With DFT-HSE06, we obtain for Ba₂SmInTe₅ (Cmc2₁) a unit cell volume (36 atoms) of 1344 Å³.
With AM05, we obtain for silver orthoperiodate (R3̄c) a unit cell volume (hexagonal axes, 72 atoms) of 969.8 Å³.
Calculations on cadmium telluride (P4₂/mnm) with PET-MAD-S 1.6 (machine-learned potential) yield a unit cell volume (Z = 4) of 296.3 Å³ and a volume per atom of 37.04 Å³.
With DFT-r2SCAN, we obtain for YAl(BO₃)₂ (R3̄) a unit cell volume (hexagonal axes) of 292.2 Å³ and a number of formula units Z of 3.